Compound	Space group	Theory	Largest longitudinal e [C/m²]	Largest longitudinal d [pC/N]	Largest shear d [pC/N]	Size of hydrostatic d [pC/N]	Largest longitudinal g [mV m/N]	Largest thickness coupling k2 [%]
calcium vanadium oxide (CaV2O4)	No. 20	r²SCAN+U and HSE06	0.05	0.2	0.9	0.0	1.3	0.0
magnesium zinc sulfide (MgZn3S4)	No. 121	r2SCAN	0.21	2.5	4.3	0.0	34.7	0.5
Ba2Ag2AsP	No. 187	r²SCAN+rVV10 and r²SCAN	0.04	0.5	1.0	0.0	2.6	0.0
InPS4	No. 82	r2SCAN	0.15	4.7	20.1	0.0	61.3	0.6